Ni2ZnGe [Fm-3m]
functional: r2SCAN
cell volume V: 188.8 Å³
number of formula units Z: 4

BN [F-43m, cubic]
functional: PBEsol
cell volume V: 46.95 Å³
number of atoms in the cell: 8
volume per atom: 5.868 Å³

Ca14CuHgO16 [Pmmm, orthorhombic]
functional: r2SCAN+U
cell volume V: 434.2 Å³
number of atoms in the cell: 32

BeGaF5 [C2/c, monoclinic]
functional: r2SCAN+rVV10
cell volume V (Z = 4): 328.4 Å³
volume per atom: 11.73 Å³